## Ag2CdGeTe2Se2 (Fmm2, #42)
HSE06 + SOC results
effective mass of holes mh along the highest-mass direction: 2.2 mₑ
m*_DOS,h: 0.37 mₑ
effective density of states in the valence band at room temperature: 5.7e+18 cm^-3